Calculated properties

When K2 O2 Zn1 (space group Ibam) is calculated with DFT-PBE, the volume of the conventional unit cell is 350.8 Å³ and the number of atoms in the cell is 20.

When L12 MnPt3 is calculated with DFT (LDA), the cell volume V is 56.53 Å³ and the number of formula units Z is 1.